First-principles data

Crystal & Space group & Case & Functional & Result \\
\hline
CoAg2Ni6Cu6 & Fmm2 & at 4 GPa & PBEsol+DMFT & Sommerfeld coefficient 154.7 mJ/(mol K²) \\
GaRh5S8 & F-43m & - & r2SCAN meta-GGA & energy above hull (E_hull) 51 meV/atom; cohesive energy Ec 4.44 eV/atom; DOS at the Fermi level 0.48 per eV per atom; bare electronic specific heat coefficient γ 16.0 mJ/(mol K²); density 5.74 g cm⁻³ \\
TaNi2B2 & I4/mmm & - & r2SCAN meta-GGA & energy above hull (E_hull) 20 meV/atom; cohesive energy Ec 6.48 eV/atom; DOS at the Fermi level 0.41 per eV per atom; bare electronic specific heat coefficient γ 4.85 mJ/(mol K²); density 11.09 g cm⁻³; formation energy with SOC -0.551 eV/atom \\
Y3Al & Pm-3m & - & PET-OMAD-S (machine-learned potential) & lowest zone-center optical phonon frequency (negative if imaginary) 118.9 1/cm; average linear CTE at 300 K 14.12 ppm/°C; mode-averaged Grüneisen parameter at T = 300 K 1.357; CP(T = 300 K) 97.60 J/(mol K); standard entropy at 298.15 K 152.20 J/(mol K) \\
V3Cr2Ni & P4/mmm & - & r2SCAN meta-GGA & energy above hull (E_hull) 77 meV/atom; cohesive energy Ec 4.31 eV/atom; DOS at the Fermi level 0.70 per eV per atom; bare electronic specific heat coefficient γ 9.84 mJ/(mol K²); density 6.97 g cm⁻³ \\
phosphorus pentabromide (PBr5) & Pbcm & - & r2SCAN+rVV10 & constant-volume heat capacity at 50 K 74.4 J/(mol K); constant-volume heat capacity at 100 K 107.4 J/(mol K); constant-volume heat capacity at 200 K 130.2 J/(mol K); constant-volume heat capacity at 298 K 139.2 J/(mol K); constant-volume heat capacity at 600 K 146.4 J/(mol K); constant-volume heat capacity at 1000 K 148.8 J/(mol K) \\
Ir2Au3 & Pmmn & - & PET-MAD, harmonic, on a structure that the potential relaxed and DFT didn't & MLIP ratio of the top to the bottom of the first phonon gap (1 if gapless) 1; ZPE (MLIP) 19.1 meV/atom; vibrational contribution to the entropy at T = 298 K (ML potential) 223.5 J/(mol K) \\
Cs3AuO & P63/mmc & - & r2SCAN+rVV10 & vib. entropy (50 K) 83.0 J/(mol K); vib. entropy (100 K) 148.0 J/(mol K); vib. entropy (200 K) 225.5 J/(mol K); vib. entropy (298 K) 273.5 J/(mol K); vib. entropy (600 K) 359.5 J/(mol K); vib. entropy (1000 K) 423.0 J/(mol K) \\
Pt4GaSb & P4/mmm & - & r2SCAN meta-GGA & energy above hull (E_hull) 28 meV/atom; cohesive energy Ec 5.12 eV/atom; DOS at the Fermi level 0.29 per eV per atom; bare electronic specific heat coefficient γ 4.14 mJ/(mol K²); density 15.02 g cm⁻³; formation energy with SOC -0.390 eV/atom \\
Na3NpTi2Te6 & C2/m & - & r2SCAN+rVV10 & energy above hull (E_hull) 23 meV/atom; cohesive energy Ec 3.84 eV/atom; DOS at the Fermi level 0.09 per eV per atom; bare electronic specific heat coefficient γ 2.4 mJ/(mol K²); density 5.62 g cm⁻³; formation energy with SOC -1.056 eV/atom \\
YCrRh4Ga2 & P4/mmm & - & r2SCAN meta-GGA & energy above hull (E_hull) 28 meV/atom; cohesive energy Ec 5.05 eV/atom; DOS at the Fermi level 0.28 per eV per atom; bare electronic specific heat coefficient γ 5.28 mJ/(mol K²); density 9.56 g cm⁻³ \\
CaPtSn2O6 & Cmmm & - & r2SCAN, quasi-harmonic to first order, at constant pressure, with the electrons' part, if any & Cp(300 K) from r2SCAN 194 J/(mol K) \\
ScTiB4 & P6/mmm & - & r2SCAN meta-GGA & energy above hull (E_hull) 2 meV/atom; cohesive energy Ec 6.59 eV/atom; DOS at the Fermi level 0.24 per eV per atom; bare electronic specific heat coefficient γ 3.42 mJ/(mol K²); density 4.07 g cm⁻³ \\
AgCuO2 & P2/m & - & r2SCAN+U & energy above hull (E_hull) 18 meV/atom; DOS at the Fermi level 0.34 per eV per atom; bare electronic specific heat coefficient γ 3.24 mJ/(mol K²); density 6.68 g cm⁻³ \\
Mo3PbO8 & Immm & - & PBEsol+DMFT & Sommerfeld coefficient 64.39 mJ/(mol K²) \\
Ti2SnP & R3m & - & r2SCAN meta-GGA & energy above hull (E_hull) 85 meV/atom; cohesive energy Ec 4.82 eV/atom; DOS at the Fermi level 0.67 per eV per atom; bare electronic specific heat coefficient γ 6.36 mJ/(mol K²); density 5.66 g cm⁻³; formation energy with SOC -0.812 eV/atom \\
Cu11Sb3 in which Au and In respectively replace 11 of 22 Cu and 3 of 6 Sb atoms & - & - & r2SCAN meta-GGA & volume change relative to the constituent elements -5.32 %; formation enthalpy ΔHf -0.00653 eV/atom; energy relative to competing phases 0.090 eV/atom \\
ScMgTl2 & P4/mmm & - & r2SCAN meta-GGA & energy above hull (E_hull) 0.0 meV/atom; cohesive energy Ec 2.71 eV/atom; DOS at the Fermi level 0.35 per eV per atom; bare electronic specific heat coefficient γ 3.28 mJ/(mol K²); density 8.70 g cm⁻³; formation energy with SOC -0.280 eV/atom \\
Mg8CoGa2 & C2/m & - & r2SCAN meta-GGA & energy above hull (E_hull) 83 meV/atom; cohesive energy Ec 2.21 eV/atom; DOS at the Fermi level 0.35 per eV per atom; bare electronic specific heat coefficient γ 9.0 mJ/(mol K²); density 3.02 g cm⁻³ \\
NbAuAl2 & P4/mmm & +2% biaxial strain in the (100) plane & PBEsol+DMFT & Sommerfeld coefficient 3.872 mJ/(mol K²) \\
MnSb3 & Im-3 & - & r2SCAN+rVV10 & energy above hull (E_hull) 65 meV/atom; cohesive energy Ec 3.02 eV/atom; DOS at the Fermi level 0.41 per eV per atom; bare electronic specific heat coefficient γ 3.88 mJ/(mol K²); density 6.41 g cm⁻³; formation energy with SOC -0.054 eV/atom \\
Zr6GeBi2 & P-62m & - & r2SCAN meta-GGA & energy above hull (E_hull) 0.0 meV/atom; cohesive energy Ec 5.32 eV/atom; DOS at the Fermi level 0.31 per eV per atom; bare electronic specific heat coefficient γ 6.48 mJ/(mol K²); density 8.44 g cm⁻³; formation energy with SOC -0.567 eV/atom \\
SrRhSi & P213 & - & r2SCAN meta-GGA & energy above hull (E_hull) 71 meV/atom; cohesive energy Ec 4.74 eV/atom; DOS at the Fermi level 0.80 per eV per atom; bare electronic specific heat coefficient γ 5.67 mJ/(mol K²); density 5.36 g cm⁻³ \\
CoMo3 & C2/m & - & PBEsol+DMFT & Sommerfeld coefficient 24.548 mJ/(mol K²) \\
NiSi2P3 & Imm2 & - & PBEsol+DMFT & Sommerfeld coefficient 3.918 mJ/(mol K²) \\
SrMg2Zn2 & I4/mmm & - & r2SCAN meta-GGA & energy above hull (E_hull) 0.0 meV/atom; cohesive energy Ec 1.81 eV/atom; DOS at the Fermi level 0.54 per eV per atom; bare electronic specific heat coefficient γ 6.40 mJ/(mol K²); density 3.70 g cm⁻³ \\
TiTa3Cr8 & P3m1 & - & r2SCAN meta-GGA & energy above hull (E_hull) 71 meV/atom; cohesive energy Ec 4.64 eV/atom; DOS at the Fermi level 0.66 per eV per atom; bare electronic specific heat coefficient γ 18.6 mJ/(mol K²); density 10.27 g cm⁻³; formation energy with SOC 0.065 eV/atom \\
Ta2NbC2Si & I4mm & - & PBEsol+DMFT & Sommerfeld coefficient 4.032 mJ/(mol K²) \\
Co3Al2 & R-3m & - & PBEsol+DMFT & Sommerfeld coefficient 47.210 mJ/(mol K²) \\
IrFe4Ru4 & I4/mmm & - & PBEsol+DMFT & Sommerfeld coefficient 57.915 mJ/(mol K²) \\
Cu5Ag & P4/mmm & - & r2SCAN meta-GGA & energy above hull (E_hull) 61 meV/atom; cohesive energy Ec 3.66 eV/atom; DOS at the Fermi level 0.29 per eV per atom; bare electronic specific heat coefficient γ 4.08 mJ/(mol K²); density 9.46 g cm⁻³ \\
HfPdAg & P4/nmm & - & r2SCAN meta-GGA & energy above hull (E_hull) 0.0 meV/atom; cohesive energy Ec 4.93 eV/atom; DOS at the Fermi level 0.30 per eV per atom; bare electronic specific heat coefficient γ 2.13 mJ/(mol K²); density 12.31 g cm⁻³; formation energy with SOC -0.490 eV/atom \\